Simulation summary

crystal & space group & method & remark & formation energy [eV per atom] \\
\hline
tetragonal AgBaSb₂ & P4/nmm & r2SCAN+rVV10 & - & -0.62 \\
trigonal Sn₃HfS₃Se₅ & P3m1 & r2SCAN-L & doubtful: it includes the strain energy of another functional's geometry & -0.73 \\